First-principles data

Electrons in tetragonal SnCa₃Te₄ in P4/mmm was studied in r2SCAN + SOC (remark: The undoped crystal's own electrons and holes change the coefficient by 10 μV/K or more up to 10¹⁸ per cm³ at 900 K, and the second set's often at heavier doping and lower temperature too. Those values hang on the gap, and on giving electrons and holes the same relaxation time. r2SCAN usually makes a gap too narrow. HSE06 gives these bands a gap of 0.86 eV), where its (S²σ/τ)_max at room temperature equals 15 ×10¹⁰ W/(m K² s), its (S²σ/τ)_max at T = 600 K equals 44 ×10¹⁰ W/(m K² s) and its (S²σ/τ)_max at T = 900 K equals 78 ×10¹⁰ W/(m K² s).
Within r2SCAN+rVV10 shifted to the HSE06 gap, trigonal TcAgKBr₆ in P-31c is found to have a long-wavelength refractive index of 2.08, an ε_inf of 4.33, an index of refraction at 589 nm of 2.38, a birefringence Δn at long wavelengths of 0.081, a birefringence (λ = 589 nm) of 0.282 and a direct optical absorption onset E_onset at 1 μm⁻¹ of 2.23 eV.
Within HSE, tetragonal AuRb₂I in P4/mmm is found to have an atomic volume of 41.0 Å³/atom.
tetragonal BiPdGd in P4/nmm was studied in PET-OMat-S (machine-learned potential), where its atomic volume equals 27.7 Å³/atom.
Within PBEsol+SOC, trigonal NiLaO₆Br in P312 (remark: not the ground state) is found to have a max. atomic spin moment m_s of 1.500 Bohr magnetons and a maximum absolute local orbital moment of 0.121 Bohr magnetons.
Within r²SCAN, hexagonal Ag₂MgY in P6₃/mmc is found to have an atomic volume of 21.7 Å³/atom.
Within r²SCAN, CsNbB2O6 in Pmn21 (remark: signs depend on the cell's orientation) is found to have an ionic Pockels coefficient r33 of -1.78 pm/V, an ionic Pockels coefficient r13 of 1.47 pm/V, an ionic Pockels coefficient r51 of -0.90 pm/V, an ionic Pockels coefficient r23 of 0.62 pm/V and an ionic Pockels coefficient r42 of -0.09 pm/V.
trigonal V₂SnSrO₈ in P-3m1 was studied in r²SCAN, where its pressure coefficient of the band gap dE_g/dP equals 27.2 meV/GPa, its computed bandgap volume deformation potential α_V equals -2.11 eV, its computed logarithmic volume derivative of the minimum direct bandgap equals -2.06 eV and its K equals 77.5 GPa.
Within r²SCAN, orthorhombic Ta₂SrBaO₇ in Immm is found to have a bulk elastic modulus of 132 GPa.
Within r²SCAN, orthorhombic In₃Ca₇N₂ in Cmmm is found to have a volume-normalised absorption cross-section of a small spherical particle in water over 400–700 nm of 16 μm²/μm³ and a volume-normalised absorption cross-section of a small spherical particle in water over 700–1350 nm of 10 μm²/μm³.
Within r2SCAN + SOC, holes in orthorhombic Pt₃ZnO₆ in Cmmm (remark: The undoped crystal's own electrons and holes change the coefficient by 10 μV/K or more up to 10¹⁹ per cm³ at 600 K and up to 10²⁰ at 900 K, and the second set's often at heavier doping and lower temperature too. Those values hang on the gap, and on giving electrons and holes the same relaxation time. r2SCAN usually makes a gap too narrow. HSE06 gives these bands a gap of 1.12 eV) is found to have a Seebeck coefficient at 600 K and a carrier concentration of 1e+18 cm⁻³ of 336 μV/K, a Seebeck coefficient at 600 K and a carrier concentration of 1e+19 cm⁻³ of 425 μV/K, a Seebeck coefficient at 600 K and a carrier concentration of 1e+20 cm⁻³ of 315 μV/K and a Seebeck coefficient at 600 K and a carrier concentration of 1e+21 cm⁻³ of 104 μV/K.
tetragonal NpAuRb₂O₆ in I4/mmm was studied in r²SCAN, where its computed minimum direct band gap equals 0.80 eV and its computed band gap with SOC equals 0.64 eV.
Within r2SCAN+rVV10, triclinic Ta₄PdCs₆Cl₄F₂₄ in P-1 is found to have a modulus of rigidity (G) of 7 GPa and a Young's modulus E of 19 GPa.
Within HSE, the (010) facet of monoclinic ordered Mg₀.₂₅Cd₀.₇₅S₀.₇₅Se₀.₂₅ in Cm (4.1-Å-thick slab) is found to have a surface IP of 6.73 eV.
monoclinic MoNb₃Ta₆ in P2₁/m was studied in r²SCAN, where its average Bader volume per Ta atom equals 18.0 Å^3, its average Bader volume per Nb atom equals 17.1 Å^3 and its average Bader volume per Mo atom equals 18.5 Å^3.
Within r²SCAN, trigonal Al₂Co₂Si in P-3m1 is found to have an atomic volume of 12.6 Å³/atom.
Within r2SCAN+rVV10, Zn₂SnO₄ (001) [spinel (100)] on SrN₆ (001) is found to have a shortest nearest-neighbour distance across the interface of 2.03 Å.
Within r²SCAN, hexagonal Zn₂FeZr₆ in P-62m is found to have a density of states at the Fermi energy of 1.08 per eV per atom.
monoclinic lead titanate (PbTiO₃) in C2/m was studied in r2SCAN+rVV10, where its number of electrons in occupied 6s states per Pb atom equals 1.8, its Pb 6s-band center vs. VBM (occupied states) equals -5.79 eV, its number of electrons in occupied 6p states per Pb atom equals 1.0, its Pb 6p-band center vs. VBM (occupied states) equals -3.43 eV, its number of electrons in occupied 3d states per Ti atom equals 1.9 and its Ti 3d-band center vs. VBM (occupied states) equals -3.72 eV.
Within r2SCAN+rVV10, zinc-blende BN (110) on AgScO₂ (0001) is found to have a work of separation per unit area of 1.12 J/m^2, a shortest nearest-neighbour distance across the interface of 2.09 Å and an interfacial dipole of 0.821 eV.
Within r²SCAN, the (0001) facet of hexagonal AgSmSi in P-62m (Sm₃Si termination above Ag₃Si₂) is found to have an E_vac − E_F of 3.42 eV.
V2WC2 in Cmc21 was studied in r²SCAN, where its atomic volume equals 10.3 Å³/atom.
cubic ordered Nb₃Al₀.₅Ga₀.₅ in Pm-3 was studied in LAK, where its atomic volume equals 18.0 Å³/atom.
Within r²SCAN, rhombohedral In₉Sr₅ in R-3m is found to have an imaginary part of the dielectric constant due to interband transitions at 0.5 eV of 57, an imaginary part of the dielectric constant due to interband transitions at 0.75 eV of 53, an imaginary part of the dielectric constant due to interband transitions at 1 eV of 44, an imaginary part of the dielectric constant due to interband transitions at 1.25 eV of 30, an imaginary part of the dielectric constant due to interband transitions at 1.5 eV of 26 and an imaginary part of the dielectric constant due to interband transitions at 2 eV of 23.